orthorhombic Al5La2Pd4 (space group Fmmm)
functional: r2SCAN meta-GGA
imaginary part of the interband dielectric function at 3 eV: 10
imaginary part of the interband dielectric function at 5 eV: 8.0

orthorhombic Ga3PtSc2 (space group Fmmm)
functional: r2SCAN meta-GGA
imaginary part of the interband dielectric function at 0.5 eV: 60
imaginary part of the interband dielectric function at 0.75 eV: 28
imaginary part of the interband dielectric function at 1 eV: 15
imaginary part of the interband dielectric function at 1.25 eV: 20
imaginary part of the interband dielectric function at 1.5 eV: 21
imaginary part of the interband dielectric function at 2 eV: 21

Ru2AlGe (space group Pmma)
functional: r2SCAN meta-GGA
imaginary part of the interband dielectric function at 3 eV: 15
imaginary part of the interband dielectric function at 5 eV: 6.8

orthorhombic Au6Cu6Y (space group Immm)
functional: r2SCAN meta-GGA
imaginary part of the interband dielectric function at 0.5 eV: 138
imaginary part of the interband dielectric function at 0.75 eV: 84
imaginary part of the interband dielectric function at 1 eV: 46
imaginary part of the interband dielectric function at 1.25 eV: 24
imaginary part of the interband dielectric function at 1.5 eV: 15
imaginary part of the interband dielectric function at 2 eV: 11

triclinic Ga (space group P-1)
functional: r2SCAN meta-GGA
imaginary part of the interband dielectric function at 0.5 eV: 75
imaginary part of the interband dielectric function at 0.75 eV: 47
imaginary part of the interband dielectric function at 1 eV: 42
imaginary part of the interband dielectric function at 1.25 eV: 42
imaginary part of the interband dielectric function at 1.5 eV: 40
imaginary part of the interband dielectric function at 2 eV: 36

orthorhombic Ag5Au6Ga (space group Cmmm)
functional: r2SCAN meta-GGA
imaginary part of the interband dielectric function at 3 eV: 7.2
imaginary part of the interband dielectric function at 5 eV: 4.4

hexagonal LaRh6SbSi3 (space group P-6m2)
functional: r2SCAN meta-GGA
imaginary part of the interband dielectric function at 3 eV: 14
imaginary part of the interband dielectric function at 5 eV: 8.9

rhombohedral V4CH3 (space group R-3m)
functional: r2SCAN meta-GGA
imaginary part of the interband dielectric function at 0.5 eV: 82
imaginary part of the interband dielectric function at 0.75 eV: 66
imaginary part of the interband dielectric function at 1 eV: 57
imaginary part of the interband dielectric function at 1.25 eV: 43
imaginary part of the interband dielectric function at 1.5 eV: 33
imaginary part of the interband dielectric function at 2 eV: 22

orthorhombic Rh2SbSi (space group Pmn2_1)
functional: r2SCAN meta-GGA
imaginary part of the interband dielectric function at 0.5 eV: 3.6
imaginary part of the interband dielectric function at 0.75 eV: 7.4
imaginary part of the interband dielectric function at 1 eV: 11
imaginary part of the interband dielectric function at 1.25 eV: 14
imaginary part of the interband dielectric function at 1.5 eV: 15
imaginary part of the interband dielectric function at 2 eV: 20

hexagonal In3Pt2Y3Zn (space group P-62m)
functional: r2SCAN meta-GGA
imaginary part of the interband dielectric function at 0.5 eV: 28
imaginary part of the interband dielectric function at 0.75 eV: 26
imaginary part of the interband dielectric function at 1 eV: 42
imaginary part of the interband dielectric function at 1.25 eV: 38
imaginary part of the interband dielectric function at 1.5 eV: 29
imaginary part of the interband dielectric function at 2 eV: 20

IrCu2Zn6 (space group P-3m1)
functional: r2SCAN meta-GGA
imaginary part of the interband dielectric function at 0.5 eV: 32
imaginary part of the interband dielectric function at 0.75 eV: 38
imaginary part of the interband dielectric function at 1 eV: 24
imaginary part of the interband dielectric function at 1.25 eV: 23
imaginary part of the interband dielectric function at 1.5 eV: 29
imaginary part of the interband dielectric function at 2 eV: 21

hexagonal InLa3Ru (space group P6_3/mmc)
functional: r2SCAN meta-GGA
imaginary part of the interband dielectric function at 0.5 eV: 68
imaginary part of the interband dielectric function at 0.75 eV: 54
imaginary part of the interband dielectric function at 1 eV: 41
imaginary part of the interband dielectric function at 1.25 eV: 39
imaginary part of the interband dielectric function at 1.5 eV: 30
imaginary part of the interband dielectric function at 2 eV: 16